DFT results

When cesium indium fluoride (Cs$_{2}$InF$_{5}$) (#123) is calculated with HSE06+BSE, the binding energy of the lowest zero-momentum exciton is 2.299 eV, the first bright exciton energy E$_{X}$ is 5.146 eV and the 589 nm refractive index with excitonic contributions included is 1.489.

We ran r2SCAN+rVV10 on Cs$_{3}$OCl (#62) and found that its Cs RMS displacement per axis at 0 K is 0.050 angstrom, its O RMS displacement per axis at 0 K is 0.080 angstrom and its Cl RMS displacement per axis at 0 K is 0.071 angstrom.